We ran DFT (r2SCAN) on Hf3Zn4Al2 (C2/m) and found that its plasma energy is 3.99 eV, its root-mean-square Fermi velocity is 5.21 ×10⁵ m/s, its ρ·λ is 17.2 ×10⁻¹⁶ Ω m², its ħω_p,min is 3.17 eV, its ωp,max is 5.15 eV and its ρ0λ along the best axis is 12.0 ×10⁻¹⁶ Ω m².
When RbBa2TaO5 (Immm) is calculated with DFT (r2SCAN), the V/N is 18 Å³/atom.
We ran r²SCAN+rVV10 on In3Bi (I4/mmm) and found that its heat of formation is 0.0 eV/atom.
We ran DFT (r2SCAN) on BaAg(SO4)2 (P-1) and found that its Vzz at the Ag nucleus is -14.5 ×10²¹ V/m², its Ag-site field-gradient asymmetry parameter is 0.23, its Vzz at the Ba nucleus is 3.76 ×10²¹ V/m², its Ba-site field-gradient asymmetry parameter is 0.67, its Ba quadrupolar coupling magnitude is 21.5 MHz and its highest Ba NQR frequency is 11.5 MHz.